{"compound": "ErTiGe", "space_group": "P4/nmm", "method": "DFT-r2SCAN", "remark": "metallic, and in good metals electrons carry most of the heat", "Pugh ratio (K/G)": 1.55, "vl [km s⁻¹]": 4.80, "transverse elastic wave velocity vt [km s⁻¹]": 2.82, "mean sound speed [km s⁻¹]": 3.13, "Debye temperature (ΘD) [K]": 340, "lower limit of lattice thermal conductivity [W m-1 K-1]": 0.78}
{"compound": "Li4CaAs2", "space_group": "R-3m", "method": "DFT-r2SCAN", "Pugh ratio (K/G)": 1.14, "vl [km s⁻¹]": 5.62, "transverse elastic wave velocity vt [km s⁻¹]": 3.57, "mean sound speed [km s⁻¹]": 3.93, "Debye temperature (ΘD) [K]": 447, "lower limit of lattice thermal conductivity [W m-1 K-1]": 1.0}